Computed values

Formula; Symmetry; Case; Theory; Cleavage energy Ecl [J/m²]
HfNbSe4; P2/m; sheet, 1 layer; PBE+D3(BJ); 0.5